Calculated properties

DD-PBE0 gives GeHfO4 in Cmmm a computed band gap of 3.76 eV.